1. BaIn2Bi (space group Cmcm): r2SCAN+rVV10 unscreened Drude plasma energy 4.57 eV, minimum unscreened plasma energy over polarizations 3.50 eV, lowest plasmon energy ħω_pl 10.24 eV, solar-weighted absorptance of an optically thick sample 44 %, visible light transmission (VLT) through a 10 nm film 26 %, hyperbolic bandwidth 0.00 eV
2. Ti4C2AsTe (space group P-6m2): r²SCAN unscreened Drude plasma energy 3.29 eV, minimum unscreened plasma energy over polarizations 2.41 eV, lowest plasmon energy ħω_pl 20.12 eV, solar-weighted absorptance of an optically thick sample 48 %, visible light transmission (VLT) through a 10 nm film 31 %, hyperbolic bandwidth 0.00 eV
3. EuInN (space group P4/nmm): r²SCAN unscreened Drude plasma energy 4.32 eV, minimum unscreened plasma energy over polarizations 2.01 eV, lowest plasmon energy ħω_pl 12.74 eV, −ε1/ε2 at 633 nm 0.48, solar-weighted absorptance of an optically thick sample 43 %
4. Ni3Bi2 (space group P-3m1): r2SCAN+rVV10 unscreened Drude plasma energy 4.51 eV, minimum unscreened plasma energy over polarizations 3.62 eV, lowest plasmon energy ħω_pl 15.21 eV, −ε1/ε2 at 633 nm 0.24, solar-weighted absorptance of an optically thick sample 39 %, visible light transmission (VLT) through a 10 nm film 30 %
5. Pd2PtCu2Au2 (space group C2/m): r²SCAN unscreened Drude plasma energy 4.25 eV, minimum unscreened plasma energy over polarizations 4.14 eV, −ε1/ε2 at 633 nm 0.59, solar-weighted absorptance of an optically thick sample 32 %, visible light transmission (VLT) through a 10 nm film 26 %, hyperbolic bandwidth 0.00 eV
6. Sc2IrAuGa4 (space group Amm2): r²SCAN unscreened Drude plasma energy 3.89 eV, minimum unscreened plasma energy over polarizations 3.04 eV, lowest plasmon energy ħω_pl 14.76 eV, solar-weighted absorptance of an optically thick sample 45 %, visible light transmission (VLT) through a 10 nm film 23 %, hyperbolic bandwidth 0.00 eV
7. V5As (space group Cmmm): r²SCAN unscreened Drude plasma energy 3.31 eV, minimum unscreened plasma energy over polarizations 3.10 eV, lowest plasmon energy ħω_pl 21.14 eV, solar-weighted absorptance of an optically thick sample 40 %, visible light transmission (VLT) through a 10 nm film 19 %, hyperbolic bandwidth 0.00 eV
8. Mg4RhPd3 (space group R-3m): r²SCAN unscreened Drude plasma energy 5.35 eV, lowest plasmon energy ħω_pl 15.14 eV, −ε1/ε2 at 633 nm 0.54, solar-weighted absorptance of an optically thick sample 33 %, visible light transmission (VLT) through a 10 nm film 31 %, hyperbolic bandwidth 0.00 eV
9. Sr3Au3Zn2 (space group Cmcm): r²SCAN unscreened Drude plasma energy 3.24 eV, minimum unscreened plasma energy over polarizations 2.50 eV, lowest plasmon energy ħω_pl 3.97 eV, width of the transparency window above the plasmon 0.00 eV, −ε1/ε2 at 633 nm 0.54, solar-weighted absorptance of an optically thick sample 35 %
10. YNi2Ga (space group Pmma): r²SCAN unscreened Drude plasma energy 4.25 eV, minimum unscreened plasma energy over polarizations 3.78 eV, lowest plasmon energy ħω_pl 13.78 eV, −ε1/ε2 at 633 nm 0.45, solar-weighted absorptance of an optically thick sample 36 %, visible light transmission (VLT) through a 10 nm film 29 %
11. Y2NiGa (space group P2_1/m): r²SCAN unscreened Drude plasma energy 2.71 eV, minimum unscreened plasma energy over polarizations 2.12 eV, lowest plasmon energy ħω_pl 13.65 eV, −ε1/ε2 at 633 nm 0.23, solar-weighted absorptance of an optically thick sample 42 %, visible light transmission (VLT) through a 10 nm film 31 %
12. CaHfZn17 (space group R3m): r²SCAN unscreened Drude plasma energy 3.94 eV, lowest plasmon energy ħω_pl 12.45 eV, −ε1/ε2 at 633 nm 0.10, solar-weighted absorptance of an optically thick sample 34 %, visible light transmission (VLT) through a 10 nm film 14 %, hyperbolic bandwidth 0.00 eV
13. Ca5Ga (space group P4/mmm): r²SCAN unscreened Drude plasma energy 3.56 eV, minimum unscreened plasma energy over polarizations 3.47 eV, lowest plasmon energy ħω_pl 9.54 eV, −ε1/ε2 at 633 nm 1.7, solar-weighted absorptance of an optically thick sample 28 %, visible light transmission (VLT) through a 10 nm film 59 %
14. MgIn15Sn4 (space group P4/mmm): r²SCAN unscreened Drude plasma energy 7.59 eV, minimum unscreened plasma energy over polarizations 6.39 eV, lowest plasmon energy ħω_pl 11.54 eV, −ε1/ε2 at 633 nm 2.1, solar-weighted absorptance of an optically thick sample 11 %, visible light transmission (VLT) through a 10 nm film 13 %
15. Sc2ZnAl (space group Fm-3m): r²SCAN unscreened Drude plasma energy 3.58 eV, lowest plasmon energy ħω_pl 13.83 eV, −ε1/ε2 at 633 nm 0.07, solar-weighted absorptance of an optically thick sample 46 %, visible light transmission (VLT) through a 10 nm film 22 %, interband ε2 averaged over 800–2500 nm 15
16. Sc2ZrAg (space group P4/mmm): r²SCAN unscreened Drude plasma energy 3.92 eV, minimum unscreened plasma energy over polarizations 3.35 eV, lowest plasmon energy ħω_pl 13.21 eV, −ε1/ε2 at 633 nm 0.31, solar-weighted absorptance of an optically thick sample 39 %, visible light transmission (VLT) through a 10 nm film 28 %
17. Hf2NbFe (space group P4/mmm): r²SCAN unscreened Drude plasma energy 4.94 eV, minimum unscreened plasma energy over polarizations 3.75 eV, lowest plasmon energy ħω_pl 18.75 eV, −ε1/ε2 at 633 nm 0.27, solar-weighted absorptance of an optically thick sample 38 %, visible light transmission (VLT) through a 10 nm film 25 %
18. ScNi9Sb2 (space group P4/mmm): r²SCAN unscreened Drude plasma energy 2.19 eV, minimum unscreened plasma energy over polarizations 1.42 eV, lowest plasmon energy ħω_pl 16.06 eV, −ε1/ε2 at 633 nm 0.36, solar-weighted absorptance of an optically thick sample 39 %, visible light transmission (VLT) through a 10 nm film 23 %
19. SrMg4Cu (space group Pmma): r²SCAN unscreened Drude plasma energy 4.62 eV, minimum unscreened plasma energy over polarizations 3.26 eV, lowest plasmon energy ħω_pl 10.22 eV, −ε1/ε2 at 633 nm 0.92, solar-weighted absorptance of an optically thick sample 24 %, visible light transmission (VLT) through a 10 nm film 27 %
20. Sc5MgIr6 (space group Immm): r²SCAN unscreened Drude plasma energy 5.12 eV, minimum unscreened plasma energy over polarizations 4.96 eV, lowest plasmon energy ħω_pl 12.81 eV, −ε1/ε2 at 633 nm 0.71, solar-weighted absorptance of an optically thick sample 37 %, visible light transmission (VLT) through a 10 nm film 37 %
21. SrMg2ZnSi (space group I4mm): r²SCAN unscreened Drude plasma energy 4.13 eV, minimum unscreened plasma energy over polarizations 3.65 eV, lowest plasmon energy ħω_pl 12.08 eV, −ε1/ε2 at 633 nm 0.06, solar-weighted absorptance of an optically thick sample 47 %, visible light transmission (VLT) through a 10 nm film 23 %
22. ordered Ta1.5Nb1.5Ir (space group R32): r²SCAN unscreened Drude plasma energy 3.89 eV, lowest plasmon energy ħω_pl 16.83 eV, solar-weighted absorptance of an optically thick sample 35 %, visible light transmission (VLT) through a 10 nm film 11 %, hyperbolic bandwidth 0.00 eV, interband ε2 averaged over 800–2500 nm 56
23. Hf4IrGa3 (space group Pmm2): r²SCAN unscreened Drude plasma energy 3.49 eV, minimum unscreened plasma energy over polarizations 2.22 eV, lowest plasmon energy ħω_pl 16.85 eV, −ε1/ε2 at 633 nm 0.14, solar-weighted absorptance of an optically thick sample 43 %, visible light transmission (VLT) through a 10 nm film 28 %
24. YZrFe4 (space group F-43m): r²SCAN unscreened Drude plasma energy 2.91 eV, lowest plasmon energy ħω_pl 8.60 eV, −ε1/ε2 at 633 nm 0.18, solar-weighted absorptance of an optically thick sample 41 %, visible light transmission (VLT) through a 10 nm film 21 %, interband ε2 averaged over 800–2500 nm 40
25. NaHg6In (space group Cmmm): r²SCAN unscreened Drude plasma energy 5.40 eV, minimum unscreened plasma energy over polarizations 5.33 eV, lowest plasmon energy ħω_pl 7.72 eV, −ε1/ε2 at 633 nm 0.24, solar-weighted absorptance of an optically thick sample 31 %, visible light transmission (VLT) through a 10 nm film 19 %
26. PdTi6S12 (space group C2/m): r²SCAN unscreened Drude plasma energy 1.48 eV, minimum unscreened plasma energy over polarizations 1.16 eV, lowest plasmon energy ħω_pl 20.71 eV, solar-weighted absorptance of an optically thick sample 61 %, visible light transmission (VLT) through a 10 nm film 36 %, hyperbolic bandwidth 0.00 eV
27. MgNi6As3P (space group P-6m2): r²SCAN unscreened Drude plasma energy 3.51 eV, minimum unscreened plasma energy over polarizations 3.11 eV, lowest plasmon energy ħω_pl 19.47 eV, −ε1/ε2 at 633 nm 0.06, solar-weighted absorptance of an optically thick sample 43 %, visible light transmission (VLT) through a 10 nm film 33 %
28. Fe5Ga3 (space group Cmmm): r²SCAN unscreened Drude plasma energy 5.48 eV, minimum unscreened plasma energy over polarizations 5.32 eV, lowest plasmon energy ħω_pl 17.44 eV, −ε1/ε2 at 633 nm 0.33, solar-weighted absorptance of an optically thick sample 36 %, visible light transmission (VLT) through a 10 nm film 27 %
29. CeIr2B2 (space group Fddd): r²SCAN unscreened Drude plasma energy 3.31 eV, minimum unscreened plasma energy over polarizations 2.66 eV, lowest plasmon energy ħω_pl 12.75 eV, solar-weighted absorptance of an optically thick sample 52 %, visible light transmission (VLT) through a 10 nm film 35 %, hyperbolic bandwidth 0.00 eV
30. Fe2Rh (space group P-3m1): r²SCAN unscreened Drude plasma energy 4.64 eV, minimum unscreened plasma energy over polarizations 4.51 eV, −ε1/ε2 at 633 nm 0.08, solar-weighted absorptance of an optically thick sample 39 %, visible light transmission (VLT) through a 10 nm film 21 %, hyperbolic bandwidth 0.00 eV
31. MgPd2In (space group Cmcm): r²SCAN unscreened Drude plasma energy 7.04 eV, minimum unscreened plasma energy over polarizations 6.91 eV, lowest plasmon energy ħω_pl 11.77 eV, −ε1/ε2 at 633 nm 1.9, solar-weighted absorptance of an optically thick sample 26 %, visible light transmission (VLT) through a 10 nm film 57 %
32. MgAg2Au8 (space group C2/m): r²SCAN unscreened Drude plasma energy 7.11 eV, minimum unscreened plasma energy over polarizations 6.74 eV, −ε1/ε2 at 633 nm 3.6, solar-weighted absorptance of an optically thick sample 20 %, visible light transmission (VLT) through a 10 nm film 55 %, hyperbolic bandwidth 0.00 eV